Simulation summary

When Sr2ZnAsN in P2_1/m is calculated with DFT (r2SCAN), the volume of the unit cell (10 atoms) is 226.2 Å³.
When LiAgTa2O6 in R32 is calculated with DFT (PBE), the volume of the unit cell (hexagonal axes) is 351.2 Å³ and the number of formula units Z is 3.
When NbMoSe3Te in P3m1 is calculated with optB88-vdW, the volume of the unit cell (Z = 1) is 140.8 Å³ and the volume per atom is 23.47 Å³.
When Zr2MoTc in Fm-3m is calculated with r2SCAN+rVV10, the volume of the unit cell is 285.8 Å³, the number of atoms in the cell is 16 and the volume per atom is 17.86 Å³.
When double perovskite Cs2BiAuBr6 is calculated with r2SCAN+rVV10, the volume of the unit cell (40 atoms) is 1412 Å³ and the volume per atom is 35.31 Å³.
We ran MACE-MPA-0 (machine-learned potential) on UPd4Sn in F-43m and found that its volume of the unit cell (24 atoms) is 442.9 Å³ and its volume per atom is 18.45 Å³.
We ran DFT (r2SCAN) on NbFeP in Pnma and found that its volume of the unit cell (Z = 4) is 150.8 Å³.
We ran HSE03 on Sc6Al2O in Fm-3m and found that its volume of the unit cell is 691.2 Å³ and its number of formula units Z is 4.
We ran hybrid DFT (HSE06) on MoPAs in C2/m and found that its volume of the unit cell (12 atoms) is 183.9 Å³.
We ran r2SCAN+D3(BJ) on LaY2F3At6 in Cm and found that its volume of the unit cell is 740.7 Å³ and its number of atoms in the cell is 24.
When Ti2Nb3Fe10Sn5 in Immm is calculated with DFT (r2SCAN), the volume of the unit cell is 588.8 Å³ and the number of atoms in the cell is 40.
We ran r2SCAN+rVV10 on Zn2PdBr6 in C2 and found that its volume of the unit cell (Z = 2) is 515.9 Å³.